At the r2SCAN+rVV10 level, YNi2Si2 [P4/nmm] shows a W_ad on Mg(0001) (r²SCAN+rVV10) of 2.03 J/m².
According to r2SCAN, RhPdPt4 [Fddd] has a Rh 4d projected DOS at the Fermi level (states/eV per Rh atom) of 1.74, a Pd 4d projected DOS at the Fermi level (states/eV per Pd atom) of 1.19 and a Pt 5d projected DOS at the Fermi level (states/eV per Pt atom) of 1.31.
At the r2SCAN with HSE06 band edges level, F on O's site in Ca3ZrSi2O9 [P21/c] (site 4e at 0.34 0.61 0.02) shows an unpaired electron count at charge +1 of 0.00, an unpaired electron count at charge 0 of 1 and an unpaired electron count at charge -1 of 0.00.
At the CCSD(T) embedded in RPA+ level, diffusion of interstitial sulfur in hexagonal boron nitride (doubly negative) (remark: this method missed its lab check) shows a (0 0 1) in-plane migration barrier of 0.85 eV.
According to r2SCAN, tin(IV) sulfide [Fd-3m] has a conduction-band density-of-states effective mass of 0.96 mₑ, an effective DOS N_c (T = 300 K) of 2.3e+19 cm^-3, a ΔE to next CB of 0.00 eV, a hole effective mass of 1.0 mₑ, a density of states effective mass of holes of 8.9 mₑ and a VB effective density of states at 300 K of 6.6e+20 cm^-3.
According to r2SCAN, LiCu3HfS4 [P-43m] has a theoretical electronic band gap of 2.24 eV.
At the r2SCAN level, zinc hydrogen sulfate [P21/c] shows an energy above the ground-state hull of 0.0 meV/atom, an E_coh per atom of 4.05 eV atom⁻¹ and a mass per unit volume of 2.97 g/cm^3.
According to HSE06 + spin-orbit coupling, holes in CaIn2O4 [Pnma] has a Seebeck coefficient S at T = 300 K and doping concentration 1e+18 cm⁻³ of 770 uV/K, a Seebeck coefficient S at T = 300 K and doping concentration 1e+19 cm⁻³ of 572 uV/K, a Seebeck coefficient S at T = 300 K and doping concentration 1e+20 cm⁻³ of 374 uV/K and a Seebeck coefficient S at T = 300 K and doping concentration 1e+21 cm⁻³ of 179 uV/K.
According to LDA, La2Zn3Hg3Si2 [C2] (remark: doubtful: it includes the strain energy of another functional's geometry) has a formation energy from the elements of -0.43 eV atom⁻¹.
According to r2SCAN+rVV10 shifted to the HSE06 gap, Sr2MgCl6 [P21/c] has a refractive index (589 nm, 18° from c) of 1.75, a refractive index at 589 nm in a direction 52° from the a axis of 1.76 and a n (E ∥ b, λ = 589 nm) of 1.77.
According to HSE06, LiCrVO4 [Imma] has a theoretical minimum direct band gap of 2.73 eV.
At the r2SCAN shifted to the HSE06 gap level, TlScMo2O8 [P-3m1] shows a n(E ⊥ c) at 589 nm of 1.98 and a refractive index n_c at 589 nm of 2.01.
At the r2SCAN+rVV10 level, Suzuki-phase Na6MgBr8 shows an energy above the ground-state hull of 4 meV/atom, an E_coh per atom of 3.14 eV atom⁻¹ and a mass per unit volume of 3.31 g/cm^3.
At the r2SCAN+U level, LiCrPO4 [P21/m] shows a theoretical minimum direct band gap of 2.42 eV.
According to r2SCAN, WRu2Pt4 [C2/m] has a theoretical electronic band gap of 0.00 eV.
According to r2SCAN, calcium niobium oxynitride [Pmc21] has a conduction-band density-of-states effective mass of 2.5 mₑ, an effective DOS N_c (T = 300 K) of 1e+20 cm^-3, a ΔE to next CB of 0.09 eV, a hole effective mass of 1.1 mₑ, a density of states effective mass of holes of 2.7 mₑ and a VB effective density of states at 300 K of 1.1e+20 cm^-3.
At the AMSET without the carriers' screening of phonons (r2SCAN's bands fitted to HSE06's, with spin-orbit coupling) level, stannite Ag2ZnSiSe4 (temperature: 600, bands: hse06, carriers: holes, doping: 19) shows a Seebeck coefficient calculated with AMSET at 600 K and a hole concentration of 10¹⁹ cm⁻³ of 479 uV/K, an AMSET power factor S²σ at optimal hole doping at 600 K of 10.4 μW/(cm K²), a peak thermoelectric power factor (PF) for holes along the most favorable axis calculated with AMSET at 600 K of 12.1 μW/(cm K²), a thermoelectric power factor (PF) anisotropy ratio, best/worst axis, with hole doping optimized for the best axis (AMSET, T = 600 K) of 1.7 and a peak p-type ZT at 600 K with an assumed lattice thermal conductivity of 0.49.
According to r2SCAN, lanthanum oxytelluride [I4/mmm] has a one-dimensional r.m.s. amplitude of vibration of lanthanum atoms at 0 K of 0.034 angstrom, a one-dimensional r.m.s. amplitude of vibration of oxygen atoms at 0 K of 0.057 angstrom and a one-dimensional r.m.s. amplitude of vibration of tellurium atoms at 0 K of 0.041 angstrom.
According to r2SCAN, V5W2Mo4 [C2/m] has an imaginary part of the interband dielectric function at 0.5 eV of 90, an imaginary part of the interband dielectric function at 0.75 eV of 47, an imaginary part of the interband dielectric function at 1 eV of 36, an imaginary part of the interband dielectric function at 1.25 eV of 34, an imaginary part of the interband dielectric function at 1.5 eV of 32 and an imaginary part of the interband dielectric function at 2 eV of 26.
At the r2SCAN level, ScHf2NiIr2Al3 [Amm2] shows a wavelength of the reflectance dip of 600 nm and a dip reflectivity R_dip of 48 %.
At the PET-OMAD-S (machine-learned potential) level, AgCd2AlTe4 [I-42m] shows a volume per atom of 32.1 Å³ per atom.
According to the bands' velocities (r2SCAN, with PBEsol's spin-orbit correction), Sc2PbC [R-3m] (spin-orbit: if heavy) has an unscreened free-carrier plasma energy (r2SCAN meta-GGA, any SOC correction included) of 4.46 eV.
At the r2SCAN+rVV10 level, the (101) surface of Ga2SiTe [I-42d] shows a surface energy per unit area of 0.84 J/m².
At the r2SCAN level, CaYPdZn [Amm2] shows an electronic DOS at the Fermi energy of 0.65 per eV per atom.
According to SevenNet-0 (machine-learned potential), ZnPt2In [Cmcm] has a lowest optical-branch frequency at the BZ center (negative for an imaginary mode) of 43.75 cm^-1.
According to r2SCAN, Ca2Ni4AlSn3 [P-4m2] has a worst-axis ρ_0λ of 19.6 ×10⁻¹⁶ Ω m².
According to r2SCAN, LaNbIr2Al [I-4m2] has a shortest Ir–Al bond length of 2.59 angstrom, a nearest-neighbour spacing d(Ir–Ir) of 2.59 angstrom, a shortest Nb–Ir bond length of 2.59 angstrom and a shortest La–Ir bond length of 3.26 angstrom.
At the r2SCAN level, Mg5RhPd4 [P4/mmm] shows a Rh 4d projected DOS at the Fermi level (states/eV per Rh atom) of 0.23 and a Pd 4d projected DOS at the Fermi level (states/eV per Pd atom) of 0.13.
At the r2SCAN level, NiCu [P-3m1] shows a L* of 86, a redness (a*) of 0.00, a color parameter b* of 3 and a chroma in the CIE L*a*b* colour space of 3.
At the LDA level, Ca6AlPbO2 [Fm-3m] shows a volume per atom of 21.1 Å³ per atom.
According to r2SCAN+rVV10, a film of KF(100) (Fm-3m) on Na4OI2(001) (I4/mmm) has an ideal work of separation of 0.170 J/m², a closest atomic contact across the interface of 2.39 angstrom and an interface dipole barrier of -1.37 eV.
According to r2SCAN, SrPd6As2 [P4/mmm] has a shear modulus μ of 23.2 GPa, a Young's modulus of 63.5 GPa, a Poisson ratio (ν) of 0.37, a mass per unit volume of 9.05 g/cm^3, a K of 79.1 GPa and an A_U of 9.1.